| crystal | space group | case | experiment | method | remark | result |
|---|---|---|---|---|---|---|
| monoclinic Cs2 Pa1 Rb1 Se4 | P2/m | - | - | r²SCAN+rVV10 shifted to the HSE06 gap | - | refractive index at 589 nm (at 50° from a) 2.17; refractive index at 589 nm (along b) 2.43; refractive index at 589 nm (at 32° from c) 2.46 |
| tetragonal Bi2 I1 O4 Yb1 | P4/mmm | - | - | MACE-MPA-0 (machine-learned potential) | - | formation energy -1.75 eV per atom |
| cubic Mo1 V1 | Fd$\bar{3}$m | - | - | PET-OMAD-S (machine-learned potential) | - | volume 14.1 Å³ per atom |
| monoclinic Ga1 In4 Mg1 | C2/m | - | - | r²SCAN | - | unscreened plasma energy of free electrons 8.59 eV; least unscreened plasma energy over polarisations 8.34 eV; lowest plasmon 11.55 eV; plasmonic quality −ε1/ε2 at 633 nm 2.5; sunlight absorbed by an opaque piece 10 %; daylight through a 10 nm film 13 % |
| orthorhombic Cu2 Ga1 Ni1 Y1 | Imm2 | - | - | r²SCAN | - | field gradient Vzz (Y) 6.55 ×10²¹ V/m²; field gradient's asymmetry (Y) 0.01; field gradient Vzz (Ni) -1.65 ×10²¹ V/m²; field gradient's asymmetry (Ni) 0.95; quadrupole coupling size (Ni) 6.45 MHz; highest NQR line (Ni) 3.68 MHz |
| hexagonal Ge1 Ni1 Ti1 | P$\bar{6}$2m | cell parameters taken from TiPdGe | - | PBEsol | doubtful | resistivity at 300 K 263.6 μΩ cm |
| NdGa$_2$(0001) grown on La$_2$Zr$_2$O$_7$(110) | - | - | - | r²SCAN+rVV10 | - | shortest distance across 2.26 Å; interface dipole 0.437 eV |
| cubic potassium hexachlorotellurate | - | - | - | r²SCAN+SOC | - | valence spin splitting 0.00 meV; valence spin splitting coefficient α 0.00 eV Å; conduction spin splitting 0.00 meV; conduction spin splitting coefficient α 0.00 eV Å |
| triclinic C$_{24}$H$_{26}$N$_4$S$_2$ | P$\bar{1}$ | - | - | r²SCAN+rVV10 shifted to the HSE06 gap | - | calculated onset above band gap 0.23 eV; onset of direct absorption at 10 per μm 2.84 eV; direct absorption at 589 nm 0.00 per μm |
| orthorhombic Au2 Lu1 Pt1 | Pmmn | - | - | Meep, on r²SCAN | - | wire grid's extinction ratio at 365 nm 28.5 dB; wire grid's transmittance at 365 nm 66 % |
| monoclinic Ca1 O7 V2 Zr1 | C2 | - | - | HSE06 | - | calculated band gap 2.31 eV |
| CsLiSnBr2Cl4 | C2 | - | - | PBEsol | - | mean electron effective mass 0.97 electron masses |
| monoclinic P1 Sc3 Se2 | C2/m | - | - | r²SCAN | - | field gradient Vzz (P) -0.05 ×10²¹ V/m²; field gradient's asymmetry (P) 0.63 |
| Zr9VO20 | P1 | - | - | r²SCAN+U shifted to the HSE06 gap | - | onset of direct absorption at 1 per μm 4.14 eV; calculated onset above band gap 0.94 eV; onset of direct absorption at 10 per μm 5.75 eV; direct absorption at 589 nm 0.00 per μm; efficiency of an ideal solar cell 0.5 μm thick by direct absorption 0.2 % |
| rhombohedral indium fluoride | R$\bar{3}$c | - | - | r²SCAN | - | highest polar longitudinal frequency 603 cm-1 |
| HfTe$_3$(001) grown on HgF$_2$(100) | - | - | - | r²SCAN+rVV10 | this method failed a lab check: work of separation | work of separation 0.600 J/m² |
| rhombohedral Cu1 O8 Pt3 | R$\bar{3}$m | - | - | HSE06 | - | calculated band gap 0.00 eV |
| Th2Se5 | Pbcn | interstitial H | - | r²SCAN with HSE06 band edges | - | zero phonon line (electron capture at charge 0) 0.84 eV; relaxation energy (electron capture at charge 0) 0.90 eV |
| TaC(100) grown on GeSb$_2$Te$_4$(0001) | - | - | - | r²SCAN+rVV10 | this method failed a lab check: work of separation | work of separation 0.65 J/m² |
| AlB4N5 | I-4m2 | - | - | GFN1-xTB (tight binding) | - | elastic Debye temperature 1402 K |
| orthorhombic bismuth trifluoride | Cmcm | - | BiF3 (cubic, Fm-3m): refractive index 1.74 (at 589 nm) | r²SCAN | - | mean electronic relative permittivity 3.404; long-wavelength refractive index (mean over directions) 1.845 |
| SrCaGe | Pnma | - | - | r²SCAN shifted to the HSE06 gap | - | calculated onset above band gap 0.05 eV; onset of direct absorption at 10 per μm 1.70 eV; direct absorption at 589 nm 50 per μm; efficiency of an ideal solar cell 0.5 μm thick by direct absorption 27.0 % |
| rhombohedral ordered MgSe$_{0.5}$Te$_{0.5}$ | R$\bar{3}$m | at 2 gigapascals | - | r²SCAN | - | volume 22.5 Å³ per atom |
| hexagonal S4 Ta3 | P6$_3$/m | - | - | r²SCAN | - | vibrational free energy (50 K) 43 meV/atom; vibrational free energy (100 K) 40 meV/atom; vibrational free energy (200 K) 26 meV/atom; vibrational free energy (298 K) 3 meV/atom; vibrational free energy (600 K) -110 meV/atom; vibrational free energy (1000 K) -318 meV/atom |
| orthorhombic C$_3$H$_{10}$Mn$_2$N$_2$Se$_2$ | Cmc2$_1$ | - | - | r²SCAN+rVV10 | - | isochoric specific heat at 298 K 0.599 J/(g K) |
| orthorhombic In4 Ir1 Pt1 Y2 | Amm2 | (100)-oriented surface, top layer In, then YIr | - | r²SCAN | - | work function 3.98 eV |
| Zr4C2SbP | P-6m2 | - | - | r²SCAN | - | mean Bader charge (Zr) 1.74 e; mean Bader charge (C) -2.17 e; mean Bader charge (Sb) -1.06 e; mean Bader charge (P) -1.58 e |
| CdTcO4Br | C2/m | - | - | r²SCAN shifted to the HSE06 gap | - | onset of direct absorption at 1 per μm 3.15 eV; calculated onset above band gap 0.31 eV; direct absorption at 589 nm 0.00 per μm; efficiency of an ideal solar cell 0.5 μm thick by direct absorption 3.7 % |
| orthorhombic Al1 B1 In1 P3 | Pmn2$_1$ | - | - | PET-OMAD-S (machine-learned potential) | - | shear modulus (Hill average) 49.23 GPa; Young's modulus (Hill average) 124.8 GPa; Poisson's ratio (Hill average) 0.267; Vickers hardness (empirical estimate) 7.434 GPa; longitudinal speed of sound in a polycrystal 6.472 km/s; transverse speed of sound in a polycrystal 3.647 km/s |
| monoclinic Cu1 F6 Ni1 Sr1 | C2 | - | - | r²SCAN+U | - | electrons per atom (filled shells, Cu 3d) 9.1; band centre from the valence band top (filled shells, Cu 3d) -2.99 eV; electrons per atom (filled shells, Ni 3d) 8.1; band centre from the valence band top (filled shells, Ni 3d) -1.75 eV; electrons per atom (filled shells, F 2p) 5.7; band centre from the valence band top (filled shells, F 2p) -3.11 eV |
| tetragonal Hg2 Sb1 Zr1 | I$\bar{4}$m2 | - | - | HSE06 | - | density of states within about 0.2 eV of the Fermi level 0.389 states/eV per atom; mean Fermi velocity 5.699 10⁵ m/s |
| monoclinic As5 Sn1 Ta4 | C2/m | - | - | r²SCAN+rVV10 | - | volume 18.6 Å³ per atom |